Computed values

* PbMo6Se8 (R-3): PBEsol+DMFT at 600 K with a fixed double counting, paramagnetic DMFT bandgap E$_{g}$ in the PM phase 0.0 eV, effective mass enhancement from dynamical mean-field theory 1.12, DMFT electronic specific heat coefficient per formula unit 16.7 mJ/(mol K²), largest equal-time local moment ⟨m_z²⟩^(1/2) from dynamical mean-field theory (DMFT) 1.72 μB, largest persistent on-site moment along one axis in the paramagnetic DMFT solution 0.10 μB; vs observed: band gap = 0 eV (Chevrel phase, a metal, no gap), Sommerfeld coefficient = 28.1 mJ/(mol K²) (Chevrel phase)
* AgAs$_{2}$Se$_{2}$Br$_{2}$ (C2/m): r2SCAN+rVV10 distance to the convex hull 70 meV per atom, cohesion energy 2.74 eV atom⁻¹, density of states at the Fermi energy 0.13 per eV per atom, band-structure Sommerfeld coefficient γ$_{band}$ 2.24 mJ/(mol K²), ρ 5.57 g cm⁻³